crystal & space group & theory & EFG tensor eigenvalue Vzz for Rb [×10²¹ V/m²] & Rb quadrupolar asymmetry parameter ηQ & magnitude of CQ(Rb) [MHz] & highest nuclear quadrupole resonance frequency of rubidium [MHz] & EFG tensor eigenvalue Vzz for Tl [×10²¹ V/m²] & Tl quadrupolar asymmetry parameter ηQ \\
\hline
monoclinic Br4CdRbTl & P2_1/m & r2SCAN+rVV10 & -1.64 & 0.15 & 5.28 & 2.65 & -5.80 & 0.96 \\